## Pd2Sn in Cmc21
HSEsol results
volume of the unit cell: 397.8 Å³
number of formula units Z: 8

## CTGS (calcium tantalum gallium silicate)
HSEsol results
unit-cell volume (Z = 1): 277.2 Å³

## tungstenite (tungsten(IV) sulfide) in P6$_{3}$/mmc, no. 194
GFN1-xTB (tight binding) results
remark: doubtful: it relaxed to a cell whose proportions differ from the given one's by over 8%
unit-cell volume (Z = 2): 102.5 Å³

## Li$_{4}$O$_{3}$H$_{2}$ in I4/mmm, no. 139
optB86b-vdW results
volume of the unit cell (Z = 2): 152.5 Å³